Calculated properties

When La3Pt4Au2 (space group C2/m) is calculated with DFT-r2SCAN, the formation energy relative to the convex hull is 59 meV/atom, the cohesive energy (E_coh) is 5.62 eV atom⁻¹, the total DOS at the Fermi energy is 0.44 per eV per atom, the band-structure Sommerfeld coefficient γ_band is 9.36 mJ/(mol K²), the ρ is 12.67 g/cm3 and the E_form (SOC) is -0.993 eV atom⁻¹. We ran DFT-r2SCAN on MnSiB (space group #11) and found that its formation energy relative to the convex hull is 93 meV/atom, its cohesive energy (E_coh) is 4.92 eV atom⁻¹, its total DOS at the Fermi energy is 0.10 per eV per atom, its band-structure Sommerfeld coefficient γ_band is 0.69 mJ/(mol K²) and its ρ is 5.29 g/cm3. We ran DFT-r2SCAN on Fe4CaAs12 skutterudite and found that its formation energy relative to the convex hull is 3 meV/atom, its cohesive energy (E_coh) is 3.50 eV atom⁻¹, its total DOS at the Fermi energy is 0.34 per eV per atom, its band-structure Sommerfeld coefficient γ_band is 13.4 mJ/(mol K²) and its ρ is 6.72 g/cm3. When Nb3SiN (space group #63) is calculated with DFT-r2SCAN, the formation energy relative to the convex hull is 29 meV/atom, the cohesive energy (E_coh) is 6.68 eV atom⁻¹, the total DOS at the Fermi energy is 0.36 per eV per atom, the band-structure Sommerfeld coefficient γ_band is 4.25 mJ/(mol K²) and the ρ is 7.56 g/cm3. We ran DFT-r2SCAN on Ca3Ni6Sn5 (space group Immm) and found that its formation energy relative to the convex hull is 9 meV/atom, its cohesive energy (E_coh) is 4.01 eV atom⁻¹, its total DOS at the Fermi energy is 0.60 per eV per atom, its band-structure Sommerfeld coefficient γ_band is 19.9 mJ/(mol K²), its ρ is 6.77 g/cm3 and its E_form (SOC) is -0.404 eV atom⁻¹. When Pt2YCa (space group #123) is calculated with DFT-r2SCAN, the formation energy relative to the convex hull is 27 meV/atom, the cohesive energy (E_coh) is 5.54 eV atom⁻¹, the total DOS at the Fermi energy is 0.40 per eV per atom, the band-structure Sommerfeld coefficient γ_band is 3.80 mJ/(mol K²), the ρ is 10.19 g/cm3 and the E_form (SOC) is -1.092 eV atom⁻¹. We ran r2SCAN+U on RuCr2MnO8 (space group #65) and found that its formation energy relative to the convex hull is 17 meV/atom, its total DOS at the Fermi energy is 0.33 per eV per atom, its band-structure Sommerfeld coefficient γ_band is 9.4 mJ/(mol K²) and its ρ is 5.49 g/cm3. We ran DFT-r2SCAN on Ba2AuZn7 (space group P-4m2) and found that its formation energy relative to the convex hull is 81 meV/atom, its cohesive energy (E_coh) is 2.05 eV atom⁻¹, its total DOS at the Fermi energy is 0.61 per eV per atom, its band-structure Sommerfeld coefficient γ_band is 14.4 mJ/(mol K²), its ρ is 6.98 g/cm3 and its E_form (SOC) is -0.272 eV atom⁻¹. When TaRbTe3 (space group #194) is calculated with r2SCAN+rVV10, the formation energy relative to the convex hull is 17 meV/atom, the cohesive energy (E_coh) is 4.02 eV atom⁻¹, the total DOS at the Fermi energy is 0.39 per eV per atom, the band-structure Sommerfeld coefficient γ_band is 4.55 mJ/(mol K²), the ρ is 6.32 g/cm3 and the E_form (SOC) is -0.692 eV atom⁻¹. We ran DFT-r2SCAN on Cr2C (space group Pnma) and found that its formation energy relative to the convex hull is 51 meV/atom, its cohesive energy (E_coh) is 4.82 eV atom⁻¹, its total DOS at the Fermi energy is 0.68 per eV per atom, its band-structure Sommerfeld coefficient γ_band is 4.83 mJ/(mol K²) and its ρ is 6.41 g/cm3. We ran DFT-r2SCAN on CuGa2Se3S (space group P1) and found that its formation energy relative to the convex hull is 63 meV/atom, its cohesive energy (E_coh) is 3.43 eV atom⁻¹, its total DOS at the Fermi energy is 0.76 per eV per atom, its band-structure Sommerfeld coefficient γ_band is 12.60 mJ/(mol K²) and its ρ is 4.97 g/cm3. We ran DFT-r2SCAN on GaPt4La (space group #65) and found that its formation energy relative to the convex hull is 0.0 meV/atom, its cohesive energy (E_coh) is 5.90 eV atom⁻¹, its total DOS at the Fermi energy is 0.27 per eV per atom, its band-structure Sommerfeld coefficient γ_band is 3.78 mJ/(mol K²), its ρ is 14.89 g/cm3 and its E_form (SOC) is -0.946 eV atom⁻¹. When Sn4GaAg3Ca2 (space group #115) is calculated with DFT-r2SCAN, the formation energy relative to the convex hull is 48 meV/atom, the cohesive energy (E_coh) is 3.17 eV atom⁻¹, the total DOS at the Fermi energy is 0.22 per eV per atom, the band-structure Sommerfeld coefficient γ_band is 5.3 mJ/(mol K²), the ρ is 6.50 g/cm3 and the E_form (SOC) is -0.302 eV atom⁻¹. When Al2La3Ge2 (space group #12) is calculated with DFT-r2SCAN, the formation energy relative to the convex hull is 50 meV/atom, the cohesive energy (E_coh) is 4.58 eV atom⁻¹, the total DOS at the Fermi energy is 0.51 per eV per atom, the band-structure Sommerfeld coefficient γ_band is 8.40 mJ/(mol K²) and the ρ is 5.48 g/cm3. We ran DFT-r2SCAN on Cu3RhHf8 (space group #123) and found that its formation energy relative to the convex hull is 3 meV/atom, its cohesive energy (E_coh) is 5.94 eV atom⁻¹, its total DOS at the Fermi energy is 0.46 per eV per atom, its band-structure Sommerfeld coefficient γ_band is 12.8 mJ/(mol K²), its ρ is 12.81 g/cm3 and its E_form (SOC) is -0.276 eV atom⁻¹. When B2 W0.5Mo0.5 (WMo) is calculated with DFT-r2SCAN, the formation energy relative to the convex hull is 0.0 meV/atom, the cohesive energy (E_coh) is 6.81 eV atom⁻¹, the total DOS at the Fermi energy is 0.45 per eV per atom, the band-structure Sommerfeld coefficient γ_band is 2.14 mJ/(mol K²), the ρ is 14.74 g/cm3 and the E_form (SOC) is 0.000 eV atom⁻¹.